Computed values

DFT-PBEsol run on uranium tetraboride (space group No. 127) finished: formation enthalpy = -0.5 eV per atom [measured: formation enthalpy -245.6 kJ/mol (298 K)]
DFT-r2SCAN run on Ag4Ba2Mg5 (space group No. 69) finished: formation enthalpy = -0.2 eV per atom
DFT-r2SCAN run on Ba3Cr2WO9 (space group P63/mmc) finished: formation enthalpy = -2.9 eV per atom
DFT-r2SCAN run on Ga4InMg2 (space group No. 44) finished: formation enthalpy = -0.1 eV per atom
DFT-r2SCAN run on Be8RhTa3 (space group No. 156) finished: formation enthalpy = -0.4 eV per atom
r²SCAN+rVV10 run on Sr2OI2 (space group Ibam) finished: formation enthalpy = -2.4 eV per atom
DFT-r2SCAN run on AsHNa2Zn (space group No. 11) finished: formation enthalpy = -0.4 eV per atom
DFT-r2SCAN run on HNbRh2Ru (space group No. 123) finished: formation enthalpy = -0.4 eV per atom
r²SCAN+D3(BJ)-ATM run on TiVSn2O8 (space group Immm) finished: formation enthalpy = -2.4 eV per atom
r²SCAN+SOC run on Ga2SeTi6 (space group No. 225) finished: formation enthalpy = -0.4 eV per atom
RPA@r²SCAN run on FeV3 (space group No. 223) finished: formation enthalpy = -0.1 eV per atom
DFT-r2SCAN run on BaHfP2 (space group No. 166) finished: formation enthalpy = -1.3 eV per atom
PET-OMat-S (machine-learned potential) run on CrFe2NSc (space group No. 123) finished: formation enthalpy = -0.2 eV per atom
DFT-r2SCAN run on F6PdPt (space group No. 148) finished: formation enthalpy = -1.5 eV per atom
optB88-vdW run on CaGa2PdPt (space group No. 119) (remark: doubtful: it includes the strain energy of another functional's geometry) finished: formation enthalpy = -0.8 eV per atom
r²SCAN+rVV10 run on SSb4Y5 (space group No. 87) finished: formation enthalpy = -1.6 eV per atom
r²SCAN+U run on Br2Fr2MnO6V2 (space group No. 35) finished: formation enthalpy = -2.2 eV per atom
r²SCAN+rVV10 run on NiPPd (space group No. 189) finished: formation enthalpy = -0.5 eV per atom
DFT-r2SCAN run on CCsKN2 (space group No. 8) finished: formation enthalpy = -0.5 eV per atom
revTPSS run on MoPt2 (space group No. 71) (remark: doubtful: it includes the strain energy of another functional's geometry) finished: formation enthalpy = -0.4 eV per atom
DFT-PBEsol run on ReTcW2 (space group No. 225) finished: formation enthalpy = 0.1 eV per atom
MACE-MPA-0 (machine-learned potential) run on CNb2O3Zr2 (space group No. 65) (remark: doubtful: it relaxed to a cell whose proportions differ from the given one's by over 8%) finished: formation enthalpy = -1.8 eV per atom
r²SCAN+rVV10 run on AlAt5Y4 (space group No. 12) finished: formation enthalpy = -1.0 eV per atom
DFT-r2SCAN run on Cs4Pa3UO12 (space group Im-3m) finished: formation enthalpy = -3.2 eV per atom
DFT-r2SCAN run on FeMnNi8Pt2 (space group No. 12) finished: formation enthalpy = -0.2 eV per atom
vdW-DF2 run on AlB2-type ZrB2 (space group P6/mmm) finished: formation enthalpy = -0.8 eV per atom [measured: formation enthalpy -322.59 kJ/mol, or -1.1145 eV/atom (298 K)]
DFT-PBEsol run on Cd5Pb2SeTe6 (space group No. 160) finished: formation enthalpy = -0.3 eV per atom
BLYP run on Al3PtTi2 (space group No. 65) (remark: doubtful: it includes the strain energy of another functional's geometry) finished: formation enthalpy = -0.7 eV per atom
DFT-r2SCAN run on HfNbZr14 (space group No. 38) finished: formation enthalpy = 0.1 eV per atom
PET-MAD-S 1.6 (machine-learned potential) run on AgCu2Zn (space group No. 99) finished: formation enthalpy = 0.0 eV per atom
DFT-r2SCAN run on Sc11Al2Ge8 (space group I4/mmm) finished: formation enthalpy = -0.9 eV per atom
revPBE+D3 run on cubic STO finished: formation enthalpy = -3.1 eV per atom [measured: formation enthalpy -1672.4 kJ/mol (298 K)]